According to r²SCAN, tetragonal VPt8 (I4/mmm) has an E_form of -0.29 eV per atom.
At the r2SCAN+U level, rhombohedral Cs2AgPu3O12 (R-3m) shows a distance to the convex hull of 66 meV per atom and a crystal density of 6.60 g/cm3.